Task: estimate the r2SCAN+rVV10 on a learned potential's paths result for migration of the S vacancy in tetradymite (Bi2Te2S) (R-3m) (ion charge: -2, path: the easiest).
Answer: migration energy 1.50 eV

Task: estimate the DFT-HSE06 result for Ce1 Cl6 Cs2 Rb1 (Fm-3m).
Answer: calculated electronic band gap 4.52 eV

Task: estimate the DFT-r2SCAN result for Y2Pt2Si (C2/c).
Answer: mean interband ε″ (800–2500 nm) 39

Q: What does DFT-r2SCAN give for Ag1 O6 Pd1 Pt2 (Cmmm)?
A: The magnitude of the spin contribution to the silver magnetic moment in the presence of SOC is 0.25 μ_B and the net μ_spin (SOC) is 0.64 μB per formula unit.

Task: estimate the r2SCAN+rVV10 with HSE06 band edges result for Co on Au's site in Au2(SeO3)2(SeO4) (Cmc21) (in equilibrium with the phases into which the crystal would decompose).
Answer: formation energy (E_F = E_g/2) 0.97 eV

Task: estimate the HSE06+SOC result for CB electrons in Au2 Ba1 (P6/mmm).
Answer: thermopower at 300 K for a doping level of 1e+18 cm⁻³ -6 μV/K, thermopower at 300 K for a doping level of 1e+19 cm⁻³ -6 μV/K, thermopower at 300 K for a doping level of 1e+20 cm⁻³ -6 μV/K and thermopower at 300 K for a doping level of 1e+21 cm⁻³ -7 μV/K

Task: estimate the DFT-r2SCAN result for Ge1 Hf4 N2 (Cmcm).
Answer: elastic tensor component C44 65.3 GPa, elastic tensor component C55 131 GPa and elastic tensor component C66 149 GPa

Q: What does DFT-r2SCAN give for Al1 N1 Ni1 Sc1 (P4/nmm)?
A: The modulus of elasticity in shear is 60.4 GPa, the E is 160 GPa, the Poisson's coefficient ν is 0.33, the density ρ is 4.69 g cm⁻³, the bulk modulus under hydrostatic loading is 152 GPa and the universal anisotropy index A^U is 0.68.

Q: What does DFT-r2SCAN give for Co1 Mn1 Pt3 (Cmcm)?
A: The modulus of the cobalt nuclear quadrupole coupling e²Qq/h is 39.7 MHz and the highest Co NQR frequency is 8.50 MHz.

Task: estimate the PBEsol+DMFT result for Co1 Ga5 Y1 (P4/mmm).
Answer: largest screened d-shell local moment in the paramagnetic phase 0.058 μ_B, instantaneous d-shell moment (maximum over sites) 1.368 μ_B and quasiparticle mass enhancement 1.105

Q: What does DFT-r2SCAN give for Cu4 Sc1 Ti2 (I4/mmm)?
A: The bulk modulus B is 131 GPa.

Task: estimate the DFT-r2SCAN result for a Cd1 In2 Sn1(100) slab (P4/mmm).
Answer: surface energy 0.38 J/m²

Q: What does DFT-HSE06 give for As1 La1 Zn1 (P63/mmc)?
A: The density of states N(E) averaged over approximately E_F ± 0.2 eV is 0.143 states/eV per atom, the VRH shear modulus G is 48.27 GPa, the Hill-averaged Young's modulus is 119.0 GPa, the elastic constant C11 is 138.2 GPa, the elastic constant C12 is 52.67 GPa and the elastic constant C13 is 46.24 GPa.

Task: estimate the DFT-PBEsol result for In1 N2 Sc1 (R3m) (under uniaxial strain of +0.75% in the [0001] direction).
Answer: E(ε) − E(0) 0.420 meV per atom and uniaxial tensile stress (negative in compression) 1.370 GPa

Task: estimate the r2SCAN+U result for Magnéli phase V5O9 (P-1).
Answer: modulus of elasticity in shear 92 GPa

Task: estimate the r2SCAN+SOC result for P2 S3 Se3 Sn1 (R3).
Answer: r²SCAN bandgap including SOC 1.04 eV

Q: What does HSE06+SOC give for holes in the valence band of HP2-silicon(IV) sulfide?
A: The thermopower at 600 K for a doping level of 1e+18 cm⁻³ is 756 μV/K, the thermopower at 600 K for a doping level of 1e+19 cm⁻³ is 558 μV/K, the thermopower at 600 K for a doping level of 1e+20 cm⁻³ is 360 μV/K and the thermopower at 600 K for a doping level of 1e+21 cm⁻³ is 166 μV/K.

Q: What does DFT-r2SCAN give for Cu1 F1 S1 Sr1 (P4/nmm)?
A: The static relative permittivity is 12.5.

Q: What does r2SCAN+rVV10 with HSE06 band edges give for P63/mmc NbSe2(0001) on P-3m1 Ge2As2Te5(0001) (remark: this method failed a lab check: a barrier's change between two metals on one substrate)?
A: The E_c − E_F at the interface is 0.455 eV and the E_F − E_v at the interface is -0.00376 eV.

Task: estimate the DFT-HSE06 result for a random alloy of SrIn0.25Y1.75O4 (Pnma).
Answer: calculated band gap with SOC 5.25 eV

Task: estimate the DFT-r2SCAN result for Nb2 Ni1 Rh2 (C2/m).
Answer: Nb 4d electron count per atom (filled states) 4.2, normalized first moment of the occupied Nb 4d projected density of states about E_F -2.68 eV, Ni 3d electron count per atom (filled states) 8.8, normalized first moment of the occupied Ni 3d projected density of states about E_F -1.88 eV, Rh 4d electron count per atom (filled states) 8.2 and normalized first moment of the occupied Rh 4d projected density of states about E_F -3.08 eV

Task: estimate the DFT-r2SCAN result for Mg3Al (Pm-3m).
Answer: mean Bader charge on magnesium atoms 1.23 e and mean Bader charge on aluminum atoms -3.68 e

Task: estimate the DFT-HSE06 result for Al1 O6 Sc3 (R-3) (temperature: 300).
Answer: component of the lattice thermal conductivity tensor along c at 300 K (DFT-HSE06, BTE) 15.87 W/(m·K)

Task: estimate the DFT-HSE06 result for YCu3Ni4O12 (Im-3).
Answer: calculated electronic band gap 0.00 eV